Simulation summary

When L12 GeMn3 is calculated with DFT-r2SCAN, the cell volume (Z = 1) is 54.22 Å³.
We ran DFT-PBEsol on tetragonal intermetallic MnPt7 (I4/mmm, No. 139) and found that its unit-cell volume is 236.1 Å³ and its number of formula units Z is 2.
We ran DFT-PBEsol on monoclinic ruthenium palladium iridium silicide (RuPd3Ir2Si3) (Cm, No. 8) and found that its volume of the unit cell (Z = 4) is 499.4 Å³.
We ran HSE03 on tetragonal intermetallic Zr3Ga2 (P4/mbm, No. 127) and found that its unit cell volume (Z = 2) is 199.3 Å³.